First-principles data

C15 PuRu<sub>2</sub>, neutral Ru<sub>Pu</sub> defect, 24-atom host supercell, Ru-rich regime
functional: r2SCAN
remark: doubtful: it includes the strain energy of another functional's geometry
energy of formation: 1.84 eV

Au4 Ba2 Ga1 Zn3 (P-4m2, No. 115), neutral V<sub>Au</sub> defect (site 1 of 3), 30 atoms per supercell, pure elements as reference
functional: HSE06
remark: doubtful: it includes the strain energy of another functional's geometry
energy of formation: 0.93 eV

Cu2 O10 P2 U1 (C2/m, No. 12), neutral V<sub>P</sub> defect, P-rich growth conditions
functional: r2SCAN
energy of formation: 12.29 eV

Pb3Pa2Se8 (C2/m), neutral Pb vacancy, site 2a at 0 0 0, Pb-rich
functional: r2SCAN+rVV10
energy of formation: 1.95 eV

Ga1 In7 Se8, neutral V<sub>Se</sub> defect (site 1 of 4) in a sheet, 32 atoms per supercell, pure elements as reference
functional: r2SCAN
energy of formation: 2.91 eV

Al3 Nd1 Ni2 (P6/mmm, No. 191), neutral V<sub>Ni</sub> defect, Ni-rich growth conditions
functional: r2SCAN
energy of formation: 1.43 eV

Bi1 Li1 Sr1 (Pnma, No. 62), neutral Bi<sub>i</sub> defect, 24 atoms per supercell, pure elements as reference
functional: AM05
energy of formation: 2.48 eV

In1 Pd2 (Pnma, No. 62), neutral V<sub>Pd</sub> defect, Pd-rich growth conditions
functional: PBEsol
energy of formation: 1.10 eV

TiMoMn4 (F-43m), neutral Ti-on-Mo antisite, 24-atom cell, from the pure elements
functional: PBEsol
energy of formation: -0.64 eV

CsNa2As (Pmmn), neutral Cs vacancy, 32-atom cell, from the pure elements
functional: r2SCAN+D3(BJ)
energy of formation: 1.91 eV

Hg1 Te2 Zn1 (P1, No. 1), neutral Zn<sub>i</sub> defect, 24 atoms per supercell, pure elements as reference
functional: rVV10
remark: doubtful: it includes the strain energy of another functional's geometry
energy of formation: 0.41 eV

B1 Hf3 Ni2 Rh3 (P-62m, No. 189), neutral Rh<sub>Hf</sub> defect, 27 atoms per supercell, pure elements as reference
functional: LDA
remark: doubtful: it includes the strain energy of another functional's geometry
energy of formation: 1.93 eV

Ga1 La1 Pd1 (Pnma, No. 62), neutral V<sub>Pd</sub> defect, Pd-rich growth conditions
functional: r2SCAN
energy of formation: 2.19 eV

MgCdS2 (P-4m2), neutral S vacancy, 32-atom cell, from the pure elements
functional: HSE06
remark: doubtful: it includes the strain energy of another functional's geometry
energy of formation: 3.48 eV

ScTaO4 (Pnc2), neutral O vacancy, site 4c at 0.19 0.21 0.29, O-rich
functional: r2SCAN
energy of formation: 6.78 eV

CaWO4 (P2/c), neutral W vacancy, 24-atom cell, from the pure elements
functional: PBEsol
energy of formation: 12.31 eV

CsC2O2 (C2/m), neutral Cs interstitial, 40-atom cell, from the pure elements
functional: WC
remark: doubtful: it includes the strain energy of another functional's geometry
energy of formation: 0.54 eV

InAl7P6As2 (Cm), neutral In-on-Al antisite (site 2 of 7), 32-atom cell, from the pure elements
functional: PET-MAD-S 1.6+D3(BJ) (machine-learned potential)
energy of formation: 0.72 eV

Bi3 Co1 (P2<sub>1</sub>/c, No. 14), neutral V<sub>Co</sub> defect, Co-rich growth conditions
functional: r2SCAN+rVV10
energy of formation: -0.18 eV

Ga3 Rh4 Sc1 (Pmmm, No. 47), neutral C<sub>i</sub> defect, 32 atoms per supercell, pure elements as reference
functional: PET-MAD-S 1.6 (machine-learned potential)
energy of formation: 3.10 eV

Ga7 In1 Sb8 (Pmm2, No. 25), neutral Li<sub>i</sub> defect, 32 atoms per supercell, pure elements as reference
functional: HSE06
remark: doubtful: it includes the strain energy of another functional's geometry
energy of formation: 0.25 eV

Hf1 Mo3 V8 (P3m1, No. 156), neutral Vac<sub>Mo</sub> defect (next to 4 Mo and 12 V), 36 atoms per supercell, pure elements as reference
functional: MACE-MPA-0 (machine-learned potential)
energy of formation: 4.24 eV

O20 Sn1 Ti9 (C2/m, No. 12), neutral V<sub>Ti</sub> defect, 4i site at (0.4, 0, 0.4), Ti-rich conditions
functional: r2SCAN
energy of formation: 13.71 eV

Co1 Ni1 Si1 (Pnma, No. 62), neutral V<sub>Ni</sub> defect, Ni-rich growth conditions
functional: r2SCAN
energy of formation: 1.36 eV